CaTi2Ir2 in I4/mmm, at 2.5 GPa by HSE -> average DOS within approximately ±0.2 eV of the Fermi level 0.566 states/eV per atom